Computed values

Q: What does DFT (r2SCAN) give for cubic AuScGe in F-43m?
A: The isochoric heat capacity C$_{V}$ at T = 50 K is 23.1 J/(mol K), the isochoric heat capacity C$_{V}$ at T = 100 K is 48.3 J/(mol K), the isochoric heat capacity C$_{V}$ at T = 200 K is 66.0 J/(mol K), the isochoric heat capacity C$_{V}$ at T = 298 K is 70.5 J/(mol K), the isochoric heat capacity C$_{V}$ at T = 600 K is 73.8 J/(mol K) and the isochoric heat capacity C$_{V}$ at T = 1000 K is 74.4 J/(mol K).

Task: estimate the DFT (r2SCAN) result for trigonal Bi$_{2}$CaO$_{6}$ in P-31m.
Answer: isochoric heat capacity C$_{V}$ at T = 50 K 33.3 J/(mol K), isochoric heat capacity C$_{V}$ at T = 100 K 78.3 J/(mol K), isochoric heat capacity C$_{V}$ at T = 200 K 144.0 J/(mol K), isochoric heat capacity C$_{V}$ at T = 298 K 178.2 J/(mol K), isochoric heat capacity C$_{V}$ at T = 600 K 210.6 J/(mol K) and isochoric heat capacity C$_{V}$ at T = 1000 K 219.6 J/(mol K)

Q: What does DFT (r2SCAN) give for monoclinic yttrium disulfide (YS2) in C2/m?
A: The isochoric heat capacity C$_{V}$ at T = 50 K is 14.1 J/(mol K), the isochoric heat capacity C$_{V}$ at T = 100 K is 38.7 J/(mol K), the isochoric heat capacity C$_{V}$ at T = 200 K is 60.9 J/(mol K), the isochoric heat capacity C$_{V}$ at T = 298 K is 67.8 J/(mol K), the isochoric heat capacity C$_{V}$ at T = 600 K is 72.9 J/(mol K) and the isochoric heat capacity C$_{V}$ at T = 1000 K is 74.1 J/(mol K).

Q: What does DFT (r2SCAN) give for orthorhombic Cu$_{3}$GeO$_{4}$ in Pmn2$_{1}$?
A: The isochoric heat capacity C$_{V}$ at T = 50 K is 43.2 J/(mol K), the isochoric heat capacity C$_{V}$ at T = 100 K is 87.2 J/(mol K), the isochoric heat capacity C$_{V}$ at T = 200 K is 136.8 J/(mol K), the isochoric heat capacity C$_{V}$ at T = 298 K is 161.6 J/(mol K), the isochoric heat capacity C$_{V}$ at T = 600 K is 188.0 J/(mol K) and the isochoric heat capacity C$_{V}$ at T = 1000 K is 195.2 J/(mol K).

Task: estimate the r²SCAN+U result for monoclinic manganese(II) carbonate (MnCO3) in P2/c.
Answer: isochoric heat capacity C$_{V}$ at T = 50 K 13.5 J/(mol K), isochoric heat capacity C$_{V}$ at T = 100 K 38.5 J/(mol K), isochoric heat capacity C$_{V}$ at T = 200 K 64.5 J/(mol K), isochoric heat capacity C$_{V}$ at T = 298 K 79.0 J/(mol K), isochoric heat capacity C$_{V}$ at T = 600 K 103.5 J/(mol K) and isochoric heat capacity C$_{V}$ at T = 1000 K 115.0 J/(mol K)
Experiment gives MnCO3 (rhodochrosite, R-3c) a heat capacity of 80.3 J/(mol K) (298.15 K, corrected for impurities).

Task: estimate the DFT (r2SCAN) result for orthorhombic GaMnSe$_{3}$ in Pnma.
Answer: isochoric heat capacity C$_{V}$ at T = 50 K 44.5 J/(mol K), isochoric heat capacity C$_{V}$ at T = 100 K 84.5 J/(mol K), isochoric heat capacity C$_{V}$ at T = 200 K 111.5 J/(mol K), isochoric heat capacity C$_{V}$ at T = 298 K 118.5 J/(mol K), isochoric heat capacity C$_{V}$ at T = 600 K 123.0 J/(mol K) and isochoric heat capacity C$_{V}$ at T = 1000 K 124.0 J/(mol K)

Task: estimate the DFT (r2SCAN) result for tetragonal Mn$_{2}$Pr$_{2}$O$_{3}$Se$_{2}$ in I4/mmm.
Answer: isochoric heat capacity C$_{V}$ at T = 50 K 63.0 J/(mol K), isochoric heat capacity C$_{V}$ at T = 100 K 123.3 J/(mol K), isochoric heat capacity C$_{V}$ at T = 200 K 177.3 J/(mol K), isochoric heat capacity C$_{V}$ at T = 298 K 198.9 J/(mol K), isochoric heat capacity C$_{V}$ at T = 600 K 217.8 J/(mol K) and isochoric heat capacity C$_{V}$ at T = 1000 K 221.4 J/(mol K)

Q: What does DFT (r2SCAN) give for trigonal Ca$_{2}$SF$_{2}$ in P-3m1?
A: The isochoric heat capacity C$_{V}$ at T = 50 K is 15.0 J/(mol K), the isochoric heat capacity C$_{V}$ at T = 100 K is 57.0 J/(mol K), the isochoric heat capacity C$_{V}$ at T = 200 K is 99.0 J/(mol K), the isochoric heat capacity C$_{V}$ at T = 298 K is 112.0 J/(mol K), the isochoric heat capacity C$_{V}$ at T = 600 K is 121.5 J/(mol K) and the isochoric heat capacity C$_{V}$ at T = 1000 K is 123.5 J/(mol K).

Task: estimate the r²SCAN+U result for orthorhombic lanthanum chromium oxide (LaCrO3).
Answer: isochoric heat capacity C$_{V}$ at T = 50 K 14.0 J/(mol K), isochoric heat capacity C$_{V}$ at T = 100 K 39.5 J/(mol K), isochoric heat capacity C$_{V}$ at T = 200 K 78.0 J/(mol K), isochoric heat capacity C$_{V}$ at T = 298 K 97.5 J/(mol K), isochoric heat capacity C$_{V}$ at T = 600 K 116.5 J/(mol K) and isochoric heat capacity C$_{V}$ at T = 1000 K 121.5 J/(mol K)
Measurements on it find a heat capacity of 115.3 J/(mol K) (300 K).

Task: estimate the DFT (r2SCAN) result for monoclinic Sc$_{2}$Se$_{2}$S in C2/m.
Answer: isochoric heat capacity C$_{V}$ at T = 50 K 29.0 J/(mol K), isochoric heat capacity C$_{V}$ at T = 100 K 72.5 J/(mol K), isochoric heat capacity C$_{V}$ at T = 200 K 106.5 J/(mol K), isochoric heat capacity C$_{V}$ at T = 298 K 115.5 J/(mol K), isochoric heat capacity C$_{V}$ at T = 600 K 122.5 J/(mol K) and isochoric heat capacity C$_{V}$ at T = 1000 K 124.0 J/(mol K)

Task: estimate the DFT (r2SCAN) result for monoclinic Mg$_{2}$VO$_{7}$P in Cm.
Answer: isochoric heat capacity C$_{V}$ at T = 50 K 21 J/(mol K), isochoric heat capacity C$_{V}$ at T = 100 K 69 J/(mol K), isochoric heat capacity C$_{V}$ at T = 200 K 143 J/(mol K), isochoric heat capacity C$_{V}$ at T = 298 K 186 J/(mol K), isochoric heat capacity C$_{V}$ at T = 600 K 241 J/(mol K) and isochoric heat capacity C$_{V}$ at T = 1000 K 261 J/(mol K)

Task: estimate the r²SCAN+rVV10 result for Ag2SnTeSe2 in Cmc21.
Answer: isochoric heat capacity C$_{V}$ at T = 50 K 76.8 J/(mol K), isochoric heat capacity C$_{V}$ at T = 100 K 117.6 J/(mol K), isochoric heat capacity C$_{V}$ at T = 200 K 139.8 J/(mol K), isochoric heat capacity C$_{V}$ at T = 298 K 145.2 J/(mol K), isochoric heat capacity C$_{V}$ at T = 600 K 148.2 J/(mol K) and isochoric heat capacity C$_{V}$ at T = 1000 K 149.4 J/(mol K)

Task: estimate the r²SCAN+rVV10 result for GeTeSe in P1.
Answer: isochoric heat capacity C$_{V}$ at T = 50 K 33.3 J/(mol K), isochoric heat capacity C$_{V}$ at T = 100 K 53.4 J/(mol K), isochoric heat capacity C$_{V}$ at T = 200 K 67.5 J/(mol K), isochoric heat capacity C$_{V}$ at T = 298 K 71.4 J/(mol K), isochoric heat capacity C$_{V}$ at T = 600 K 73.8 J/(mol K) and isochoric heat capacity C$_{V}$ at T = 1000 K 74.4 J/(mol K)

Task: estimate the DFT (r2SCAN) result for monoclinic CdCu$_{2}$SiSe$_{2}$S$_{2}$ in C2.
Answer: isochoric heat capacity C$_{V}$ at T = 50 K 62.4 J/(mol K), isochoric heat capacity C$_{V}$ at T = 100 K 116.8 J/(mol K), isochoric heat capacity C$_{V}$ at T = 200 K 164.8 J/(mol K), isochoric heat capacity C$_{V}$ at T = 298 K 181.6 J/(mol K), isochoric heat capacity C$_{V}$ at T = 600 K 194.4 J/(mol K) and isochoric heat capacity C$_{V}$ at T = 1000 K 197.6 J/(mol K)

Task: estimate the r²SCAN+U+rVV10 result for rhombohedral ferric bromide (FeBr3) in R-3.
Answer: isochoric heat capacity C$_{V}$ at T = 50 K 42.4 J/(mol K), isochoric heat capacity C$_{V}$ at T = 100 K 74.0 J/(mol K), isochoric heat capacity C$_{V}$ at T = 200 K 91.6 J/(mol K), isochoric heat capacity C$_{V}$ at T = 298 K 96.0 J/(mol K), isochoric heat capacity C$_{V}$ at T = 600 K 98.8 J/(mol K) and isochoric heat capacity C$_{V}$ at T = 1000 K 99.6 J/(mol K)
Experimentally, it has a heat capacity of 96.9 J/(mol K) (298 K).

Q: What does r²SCAN+U give for tetragonal spinel manganese orthotitanate (Mn2TiO4)?
A: The isochoric heat capacity C$_{V}$ at T = 50 K is 17.5 J/(mol K), the isochoric heat capacity C$_{V}$ at T = 100 K is 54.6 J/(mol K), the isochoric heat capacity C$_{V}$ at T = 200 K is 110.6 J/(mol K), the isochoric heat capacity C$_{V}$ at T = 298 K is 137.9 J/(mol K), the isochoric heat capacity C$_{V}$ at T = 600 K is 163.8 J/(mol K) and the isochoric heat capacity C$_{V}$ at T = 1000 K is 170.8 J/(mol K).
Experiment gives Mn2TiO4 (phase not stated) a heat capacity of 144.59 J/(mol K) (298 K).